Simulation summary

When Nb₂FeS₆ (Cm) (-0.8% uniaxial strain along [010]) is calculated with DFT-LDA (remark: doubtful), the electron effective mass is 0.50 electron masses. When AuSr₂N (R3m) is calculated with optB88-vdW, the electron effective mass is 0.17 electron masses. When LiTaFeGe (F-43m) is calculated with r2SCAN meta-GGA, the electron effective mass is 0.45 electron masses. When MgP₂O₆ (C2/c) is calculated with r2SCAN meta-GGA, the electron effective mass is 0.52 electron masses. We ran r2SCAN+rVV10 on TmSm₂Na₃Se₆ (C2/m) and found that its electron effective mass is 0.50 electron masses. We ran r2SCAN+rVV10 on C₁₈H₁₂N₂O₂Pt (P2₁/c) and found that its electron effective mass is 10.00 electron masses. When Y₂ZnCu₂S₅ (Cm) is calculated with r2SCAN meta-GGA, the electron effective mass is 0.59 electron masses. When Ba2NiN2 (I4/mmm) is calculated with r2SCAN meta-GGA, the electron effective mass is 0.52 electron masses. We ran r2SCAN+rVV10 on PtTl₂Cl₆ (Fm3̄m) and found that its electron effective mass is 0.65 electron masses. We ran r2SCAN+U on LuTiO3 (Pnma) and found that its electron effective mass is 3.10 electron masses. When SnCd₂Se₃S (Cm) (+2.4% uniaxial strain along [001]) is calculated with DFT (PBEsol), the electron effective mass is 0.14 electron masses. When Hg₂Mg₂Se₃Te (P3m1) is calculated with HSE06 hybrid DFT, the electron effective mass is 0.09 electron masses. When Sr₃B₂N₄ (Pm3̄m) is calculated with r2SCAN meta-GGA, the electron effective mass is 0.40 electron masses. We ran r2SCAN+rVV10 on C₁₈H₂₈CuN₆O₁₀ (P1̄) and found that its electron effective mass is 11.00 electron masses. We ran r2SCAN+SOC on KRbReBr6 (F-43m) (remark: not the ground state) and found that its electron effective mass is 1.50 electron masses. When C14H4S12 (P-1) (-1.2% biaxial strain in the (010) plane) is calculated with HSE06+D3(BJ), the electron effective mass is 2.40 electron masses.